{"formula": "CuCd", "sg": "Fd3̄m", "xc": "DFT-r2SCAN", "E_f [eV/atom]": 0.13}
{"formula": "Cs3W2Br9", "sg": "R3m", "xc": "r²SCAN+rVV10", "E_f [eV/atom]": -1.25}
{"formula": "LiHfS₂", "sg": "R3m", "xc": "DFT-PBEsol", "E_f [eV/atom]": -1.58}
{"formula": "SrHgTeS", "sg": "Cmc2₁", "xc": "vdW-DF-cx", "E_f [eV/atom]": -1.07}
{"formula": "RbTlIn₃Br₅", "sg": "P1", "xc": "r²SCAN+rVV10", "E_f [eV/atom]": -1.01}
{"formula": "Al3PAs2", "sg": "I-4m2", "xc": "DFT-PBEsol", "E_f [eV/atom]": -0.47}
{"formula": "K2BaMgPt", "sg": "P4/nmm", "xc": "DFT-PBEsol", "E_f [eV/atom]": -0.37}
{"formula": "MgInSiSe3", "sg": "P-31m", "xc": "r²SCAN+rVV10", "E_f [eV/atom]": -0.77}
{"formula": "monocalcium aluminate", "sg": "Fd3̄m", "xc": "DFT-HSE06", "E_f [eV/atom]": -3.02, "experiment": "CaAl2O4 (P21/c): formation enthalpy = -2327 kJ/mol (298 K)"}
{"formula": "YAlN₂", "sg": "P3m1", "xc": "DFT-PBEsol", "E_f [eV/atom]": -1.33}
{"formula": "La₆O₈(O₂)", "sg": "Cm", "xc": "DFT-r2SCAN", "E_f [eV/atom]": -3.41}
{"formula": "K3Au2(CN)2", "sg": "C2/m", "xc": "DFT-r2SCAN", "E_f [eV/atom]": -0.32}
{"formula": "molybdenum sulfide selenide", "sg": "R3m", "xc": "HSE06+D3", "E_f [eV/atom]": -0.86}
{"formula": "TlBa2PaO6", "sg": "R-3", "xc": "DFT-r2SCAN", "E_f [eV/atom]": -2.87}
{"formula": "ordered Hf₀.₅Zr₀.₅SeTe", "sg": "P2/m", "case": "two-dimensional crystal, 1L", "xc": "rVV10", "E_f [eV/atom]": -0.93}
{"formula": "YbB₂C₂", "sg": "P4/mbm", "xc": "DFT-r2SCAN", "E_f [eV/atom]": -0.50}
{"formula": "B2 ruthenium monosilicide", "xc": "DFT (LDA)", "E_f [eV/atom]": -0.68, "experiment": "RuSi (phase not stated): formation enthalpy = -67 kJ/mol (298 K)"}
{"formula": "Sn₃Si₂GeO₁₂", "sg": "P1", "xc": "MACE-MPA-0 (machine-learned potential)", "E_f [eV/atom]": -2.02}
{"formula": "Ba₃IrN₃", "sg": "P6₃/m", "xc": "r²SCAN+rVV10", "E_f [eV/atom]": -0.67}
{"formula": "Y7Ir5Te8", "sg": "Amm2", "xc": "r²SCAN+rVV10", "E_f [eV/atom]": -1.16}
{"formula": "TlSr₂AsTe₄", "sg": "Cm", "xc": "r²SCAN+rVV10", "E_f [eV/atom]": -1.04}
{"formula": "ordered SbTe₀.₅S₀.₅", "sg": "P2₁/m", "xc": "vdW-DF-cx", "E_f [eV/atom]": -0.14}
{"formula": "Rb₂NbOCl₅", "sg": "I4mm", "xc": "DFT-r2SCAN", "E_f [eV/atom]": -2.10}
{"formula": "MnBi₂", "sg": "I4/mcm", "xc": "DFT-PBE", "E_f [eV/atom]": 0.19}
{"formula": "Y₂Pt₃Si", "sg": "P2₁/c", "case": "ISPIN = 1", "xc": "DFT-r2SCAN", "E_f [eV/atom]": -1.27}
{"formula": "Sr3Ga2N4", "sg": "Pnna", "xc": "DFT-HSE06", "E_f [eV/atom]": -0.63}
{"formula": "NiBeSi", "sg": "F4̄3m", "xc": "DFT-PBE", "E_f [eV/atom]": -0.26}
{"formula": "KCo₃CrO₈", "sg": "Cm", "xc": "DFT-r2SCAN", "E_f [eV/atom]": -1.59}
{"formula": "Ra₂BiPaO₆", "sg": "R3̄", "xc": "DFT-HSE06", "E_f [eV/atom]": -2.74}
{"formula": "Hf₂As₂S₇", "sg": "Pm", "xc": "r²SCAN+rVV10", "E_f [eV/atom]": -0.99}
{"formula": "L12 ScPd₃", "sg": "Pm3̄m", "xc": "DFT-PBE", "E_f [eV/atom]": -0.87}
{"formula": "Pt₂ZrSe₆", "sg": "P3̄m1", "xc": "r²SCAN+rVV10", "E_f [eV/atom]": -0.82}